DFT results

[LDA] CuAl (P-1, no. 2): cell volume (Z = 5) = 132.5 Å³
[SevenNet-l3i5 (machine-learned potential)] IrNdSb (I41md, no. 109): cell volume = 299.8 Å³, number of formula units Z = 4, volume per atom = 24.99 Å³
[LDA] 1T-HfSe2 (P-3m1): cell volume (Z = 1) = 69.46 Å³
[PET-OMat-S (machine-learned potential)] AlScBN3 (P3m1, no. 156): cell volume = 125.0 Å³, number of atoms in the cell = 12, volume per atom = 10.42 Å³